Calculated properties

Formula; Space group; Case; Functional; Remark; Result
Na2MoO4; Fd-3m; -; r2SCAN+U+rVV10; -; "shear modulus of elasticity 35 GPa; modulus of elasticity in tension 90 GPa"
La3AgIn2Se8; Cmc21; -; DFT-r2SCAN; -; "κL along a at 300 K (BTE, r2SCAN) 0.93 W m-1 K-1; κL along b at 300 K (r2SCAN, phonon BTE) 0.55 W m-1 K-1; κL along c at 300 K (r2SCAN-BTE) 0.54 W m-1 K-1; κ-weighted median phonon MFP (r2SCAN, BTE, 300 K) 10.0 nm; isotropic average of the lattice thermal conductivity tensor at 300 K without isotopic disorder (phonon Boltzmann equation, r2SCAN meta-GGA) 0.67 W m-1 K-1; τ_4ph⁻¹/τ_tot⁻¹ for heat-carrying modes (r2SCAN-BTE, T = 300 K) 14.3 %"
Na2RuCl6; P21/c; -; DFT-r2SCAN; -; "E above hull 0.0 meV/atom; energy of cohesion 3.16 eV/atom; mass density 2.82 g/cc"
SrGaSn2; C2/c; -; DFT-r2SCAN; -; "average Bader charge of Sr 1.38 e; average Bader charge of Ga -0.45 e; average Bader charge of Sn -0.46 e"
crystalline Ti3Hf in contact with a-ZrO2, with 7 O/nm² at the interface; -; -; r2SCAN with HSE06 band edges; "a learned potential made the glass; doubtful"; Schottky barrier Φp 4.328 eV
PbTi3O7; C2/c; -; DFT-r2SCAN; -; net magnetization 0.0 Bohr magnetons per atom
CH7N7O4; P-1; -; r2SCAN+rVV10; -; "electron DOS effective mass 7.7 m₀; effective density of states in the conduction band at 300 K 5.4e+20 per cm³; energy separation to the next conduction band 0.27 eV; valence-band hole effective mass 18 m₀; m*_DOS,h 14 m₀; 300 K effective density of valence-band states NV 1.4e+21 per cm³"
BaCuAsF; P4/nmm; -; DFT-r2SCAN; -; "Ba 5d PDOS at EF (states/eV/Ba atom) 0.13; Cu 3d PDOS at EF (states/eV/Cu atom) 0.30; As 4s PDOS at EF (states/eV/As atom) 0.013; As 4p PDOS at EF (states/eV/As atom) 0.84; F 2p PDOS at EF (states/eV/F atom) 0.010"
Al2MoO6; P42/mnm; chlorine-on-oxygen substitution, 8j site at (0.3, 0.3, 0.33), most favorable growth conditions for the defect; r2SCAN with HSE06 band edges; further charges may be stable; defect formation energy at the valence band maximum (q = +1) 0.56 eV
CeAg2ZnF8; P-1; -; DFT-r2SCAN; -; "E above hull 70 meV/atom; energy of cohesion 4.17 eV/atom; mass density 5.55 g/cc"
Sr2Ag5Ga5; Pmmm; -; DFT-r2SCAN; -; "interband imaginary permittivity ε″ at 3 eV 8.7; interband imaginary permittivity ε″ at 5 eV 4.7"
Ac2CoRhO6; P21/c; -; r2SCAN+U; -; Fermi-level DOS including spin-orbit effects 0.19 per eV per atom